Compound; Symmetry; Functional; Calculated E_g^G₀W₀ [eV]
La2GaN3; C2/c; G0W0@r²SCAN; 2.67